Calculated properties

## As2Ca2Hg (Cmc21)
an independent-particle absorption spectrum (r²SCAN+rVV10, shifted to HSE06's gap) results
photon energy at α = 1 × 10⁴ cm⁻¹: 1.16 eV
ion-clamped dielectric constant within the independent-particle approximation (IPA): 11.01
variation of the optical absorption onset with polarisation: 0.21 eV
computed blueshift of the optical absorption onset from the electronic band gap: 0.23 eV

## Ba2CaO6Se (Fm-3m)
r²SCAN with independent particles and G0W0's gap, where absorption reaches 1 per μm results
remark: 0.68 eV above the gap
photon energy at α = 1 × 10⁴ cm⁻¹: 5.61 eV

## BaITe (C2/m), gap: HSE06, wavelength: 589, thickness: 500
r²SCAN with independent particles and HSE06's gap, where absorption reaches 1 per μm results
remark: by direct transitions alone, 0.04 eV above the indirect gap
photon energy at α = 1 × 10⁴ cm⁻¹: 1.53 eV

## Cl6Li2Se (P1), gap: HSE06, wavelength: 589, thickness: 500
r²SCAN+rVV10 with independent particles and HSE06's gap, where absorption reaches 1 per μm results
remark: by direct transitions alone, 0.15 eV above the indirect gap
photon energy at α = 1 × 10⁴ cm⁻¹: 3.66 eV

## Rb2Hg3S4 (Ibam)
r²SCAN+rVV10 with independent particles and HSE06's gap, where absorption reaches 1 per μm results
remark: by direct transitions alone, 0.25 eV above the indirect gap
photon energy at α = 1 × 10⁴ cm⁻¹: 2.98 eV

## Br6Cd3Se8W4 (P312)
r²SCAN+rVV10 with independent particles and HSE06's gap, where absorption reaches 1 per μm results
photon energy at α = 1 × 10⁴ cm⁻¹: 1.91 eV

## GaInS2 (P21/m)
r²SCAN+rVV10 with independent particles and r²SCAN+rVV10's gap, where absorption reaches 1 per μm results
photon energy at α = 1 × 10⁴ cm⁻¹: 1.76 eV

## Rb2Se3 (Cmc21)
r²SCAN+rVV10 with independent particles and HSE06's gap, where absorption reaches 1 per μm results
remark: by direct transitions alone, 0.13 eV above the indirect gap
photon energy at α = 1 × 10⁴ cm⁻¹: 1.70 eV

## O2S3Sb2Sr2 (C2/m)
r²SCAN+rVV10 with independent particles and HSE06's gap, where absorption reaches 1 per μm results
remark: by direct transitions alone, 0.15 eV above the indirect gap
photon energy at α = 1 × 10⁴ cm⁻¹: 1.77 eV

## Ba2HfO6Sb (R3m)
r²SCAN with independent particles and HSE06's gap, where absorption reaches 1 per μm results
remark: by direct transitions alone, 0.04 eV above the indirect gap
photon energy at α = 1 × 10⁴ cm⁻¹: 3.34 eV

## O4SnTi (P2/c), gap: HSE06, wavelength: 589, thickness: 500
r²SCAN with independent particles and HSE06's gap, where absorption reaches 1 per μm results
remark: by direct transitions alone, 0.29 eV above the indirect gap
photon energy at α = 1 × 10⁴ cm⁻¹: 4.65 eV

## MoO6Te (R-3), gap: HSE06, wavelength: 589, thickness: 500
r²SCAN+U with independent particles and HSE06's gap, where absorption reaches 1 per μm results
remark: by direct transitions alone, 0.51 eV above the indirect gap
photon energy at α = 1 × 10⁴ cm⁻¹: 3.39 eV

## As2Cu3Na3 (R-3m)
an independent-particle absorption spectrum (r²SCAN, shifted to HSE06's gap) results
remark: by direct transitions alone, 0.28 eV above the indirect gap
photon energy at α = 1 × 10⁴ cm⁻¹: 1.21 eV

## Cs2O3Te (P321)
an independent-particle absorption spectrum (r²SCAN, shifted to HSE06's gap) results
remark: by direct transitions alone, 0.16 eV above the indirect gap
photon energy at α = 1 × 10⁴ cm⁻¹: 4.87 eV

## spinel CdIn2S4, gap: G0W0, wavelength: 480, thickness: 500
r²SCAN+rVV10 with independent particles and G0W0's gap, where absorption reaches 1 per μm results
remark: by direct transitions alone, 0.36 eV above the indirect gap
photon energy at α = 1 × 10⁴ cm⁻¹: 2.86 eV

## alpha-LaS2 (P21/c)
r²SCAN+rVV10 with independent particles and HSE06's gap, where absorption reaches 1 per μm results
remark: by direct transitions alone, 1.43 eV above the indirect gap
photon energy at α = 1 × 10⁴ cm⁻¹: 2.70 eV